Ga3Fe13 (Amm2, #38) by r2SCAN+DMFT at 600 K with a fixed double counting, paramagnetic, with an assumed rate for phonons → DMFT resistivity in the paramagnetic state at 600 K 132 μΩ-cm, S(600 K) from paramagnetic DMFT 3 uV/K
CoMn3Si (P213, #198), double counting: fixed, bands: r2scan, kelvin: 600 by r2SCAN+DMFT at 600 K with a fixed double counting, paramagnetic, with an assumed rate for phonons → DMFT resistivity in the paramagnetic state at 600 K 113 μΩ-cm, S(600 K) from paramagnetic DMFT 0.0 uV/K